DFT results

Crystal	Space group	Case	Method	Remark	Result
Ba3ReO5Cl2	Cmcm, no. 63	-	r2SCAN	-	mean Re spin magnetic moment including the spin polarization it induces 1 μ_B
Co2Pd2Zn3	I4/mmm, no. 139	-	r2SCAN	-	shear modulus of elasticity 58 GPa; Young's modulus (Y) 154 GPa
MgAsPN4	Cc, no. 9	-	r2SCAN	doubtful	hole effective mass (harmonic mean over directions) 1.703 m0
hexagonal La2O3	P-3m1	Si on La's site next to a vacancy of La	r2SCAN	the host may rearrange around Si_La–v_La(-4); Si_La–v_La(-4) may not be converged; Si_La–v_La can rearrange into a lower defect	E(2-/4-) - E_VBM 4.28 eV
Fe4CoPtSi2	P-4m2, no. 115	-	r2SCAN	-	closest Fe–Co contact distance 2.42 Å; distance between nearest iron atoms 2.42 Å; closest Fe–Si contact distance 2.44 Å; closest Pt–Si contact distance 2.52 Å
Tl2PaI4Br2	C2/m	-	r2SCAN+rVV10	-	E above hull 24 meV/atom; atomization energy per atom 3.37 eV atom⁻¹; ρ_calc 6.05 g/cc; formation energy with SOC -1.059 eV atom⁻¹
Sr2CaSe3	Cmcm	-	PBEsol	doubtful	m_e* 0.50 m0
Sn3GeO8	Immm, no. 71	O_i	r2SCAN with HSE06 band edges	-	luminescence band width at room temperature for capture of an electron by the defect with charge +1 0.70 eV